La3Pt4Zn7 (C2/m, no. 12) was studied in DFT (r2SCAN), where its density of states at the Fermi energy including spin-orbit interaction equals 0.50 per eV per atom and its cohesive energy Ec including the spin-orbit interaction equals 3.79 eV per atom. Ca2NiRuSn4 (Amm2, no. 38) was studied in DFT (r2SCAN), where its density of states at the Fermi energy including spin-orbit interaction equals 0.37 per eV per atom. Within DFT (r2SCAN), Ba2HfTaS6 (R-3m, no. 166) is found to have a density of states at the Fermi energy including spin-orbit interaction of 0.12 per eV per atom. Within DFT (r2SCAN), Sc6Ir5Ag (Immm) is found to have a density of states at the Fermi energy including spin-orbit interaction of 0.40 per eV per atom. Within DFT (r2SCAN), LaIrPt (Imma, no. 74) is found to have a density of states at the Fermi energy including spin-orbit interaction of 0.58 per eV per atom and a cohesive energy Ec including the spin-orbit interaction of 6.08 eV per atom. La2Ni4AlSn3 (P-4m2, no. 115) was studied in DFT (r2SCAN), where its density of states at the Fermi energy including spin-orbit interaction equals 0.70 per eV per atom. InSn2GeTe4 (P2/m, no. 10) was studied in r²SCAN+rVV10, where its density of states at the Fermi energy including spin-orbit interaction equals 0.37 per eV per atom. Within r²SCAN+rVV10, Ag3SiTe4 (Pmn2_1, no. 31) is found to have a density of states at the Fermi energy including spin-orbit interaction of 0.43 per eV per atom. Within DFT (r2SCAN), Ta3Ni2Si (Fd-3m, no. 227) is found to have a density of states at the Fermi energy including spin-orbit interaction of 0.68 per eV per atom and a cohesive energy Ec including the spin-orbit interaction of 6.48 eV per atom. TlCu2MnS4 (I-42m) was studied in DFT (r2SCAN), where its density of states at the Fermi energy including spin-orbit interaction equals 0.37 per eV per atom. ordered Hf0.5Zr1.5Si (Fmm2, no. 42) was studied in DFT (r2SCAN), where its density of states at the Fermi energy including spin-orbit interaction equals 0.44 per eV per atom and its cohesive energy Ec including the spin-orbit interaction equals 6.16 eV per atom. Within DFT (r2SCAN), Mg4In15Sn (P4/mmm, no. 123) is found to have a density of states at the Fermi energy including spin-orbit interaction of 0.36 per eV per atom. Bi4SbS7 (Cm, no. 8) was studied in r²SCAN+rVV10, where its density of states at the Fermi energy including spin-orbit interaction equals 0.26 per eV per atom. Within DFT (r2SCAN), Cu2Au4Al3 (C2/c, no. 15) is found to have a density of states at the Fermi energy including spin-orbit interaction of 0.27 per eV per atom. Within DFT (r2SCAN), Y2Co2Sn (Cmmm, no. 65) is found to have a density of states at the Fermi energy including spin-orbit interaction of 0.33 per eV per atom. Within DFT (r2SCAN), MgHfIn2 (P4/mmm) is found to have a density of states at the Fermi energy including spin-orbit interaction of 0.44 per eV per atom. Within DFT (r2SCAN), Ga5Sn2 (C2/m) is found to have a density of states at the Fermi energy including spin-orbit interaction of 0.37 per eV per atom. Within r²SCAN+rVV10, Y6GaTe3Se2 (C2/m) is found to have a density of states at the Fermi energy including spin-orbit interaction of 0.39 per eV per atom. TiFeSb (Pnma, no. 62) was studied in DFT (r2SCAN), where its density of states at the Fermi energy including spin-orbit interaction equals 0.38 per eV per atom. Ta14Pt (P4_2/mnm, no. 136) was studied in DFT (r2SCAN), where its density of states at the Fermi energy including spin-orbit interaction equals 0.70 per eV per atom and its cohesive energy Ec including the spin-orbit interaction equals 7.50 eV per atom. Within r²SCAN+rVV10, Ba2Ge2Bi (P4/mbm, no. 127) is found to have a density of states at the Fermi energy including spin-orbit interaction of 0.34 per eV per atom. CaScPt2 (P4/mmm, no. 123) was studied in DFT (r2SCAN), where its density of states at the Fermi energy including spin-orbit interaction equals 0.46 per eV per atom and its cohesive energy Ec including the spin-orbit interaction equals 5.21 eV per atom. ScHf2Ag (Pmma, no. 51) was studied in DFT (r2SCAN), where its density of states at the Fermi energy including spin-orbit interaction equals 0.70 per eV per atom. Ir4Ga8B (I41/acd) was studied in DFT (r2SCAN), where its density of states at the Fermi energy including spin-orbit interaction equals 0.29 per eV per atom.